First-principles data

potassium rhodizonate (KC₃O₃), hole transport
functional: r2SCAN with spin–orbit coupling
remark: The undoped crystal's own electrons and holes change the coefficient by 10 μV/K or more up to 10¹⁸ per cm³ at 900 K, and the second set's often at heavier doping and lower temperature too. Those values hang on the gap, and on giving electrons and holes the same relaxation time. r2SCAN usually makes a gap too narrow. HSE06 gives these bands a gap of 1.79 eV; The holes are so heavy that they may hop rather than move in bands, which the calculation assumes
Seebeck coefficient α for a doping density of 1e+18/cm³ at 900 K: 609 uV/K
Seebeck coefficient α for a doping density of 1e+19/cm³ at 900 K: 589 uV/K
Seebeck coefficient α for a doping density of 1e+20/cm³ at 900 K: 393 uV/K
Seebeck coefficient α for a doping density of 1e+21/cm³ at 900 K: 191 uV/K

Ga₂MgSe₂S₂ (No. 166)
functional: r2SCAN+rVV10
Mg-projected mean phonon frequency: 238 1/cm
Ga-projected mean phonon frequency: 179 1/cm
Se-projected mean phonon frequency: 156 1/cm
S-projected mean phonon frequency: 252 1/cm

La2Co (C2/m)
functional: r2SCAN+rVV10
reflectance at a wavelength of 450 nm: 58 %
reflectance at a wavelength of 550 nm: 59 %
reflectance at a wavelength of 633 nm: 57 %
reflectance at a wavelength of 650 nm: 57 %

stannous sulfate (No. 62)
functional: r2SCAN+rVV10
elastic constant C11: 48.6 GPa
elastic constant C12: 37.4 GPa
elastic constant C13: 3.3 GPa
elastic constant C22: 78.0 GPa
elastic constant C23: 17.4 GPa
elastic constant C33: 51.1 GPa

KNpSnBr6 (P-31c)
functional: r2SCAN+rVV10
magnetic moment: 0.44 μ_B/atom

IrNiPu (No. 74)
functional: r2SCAN meta-GGA
density of states at the Fermi level: 1.17 per eV per atom

Sn₄Ag₃PdBa₂ (No. 115)
functional: r2SCAN meta-GGA
reflectance at a wavelength of 450 nm: 41 %
reflectance at a wavelength of 550 nm: 46 %
reflectance at a wavelength of 633 nm: 63 %
reflectance at a wavelength of 650 nm: 64 %

aluminum perrhenate (No. 160)
functional: r2SCANh
remark: without LO-TO splitting
maximum zone-center phonon frequency (no LO-TO splitting): 1064 1/cm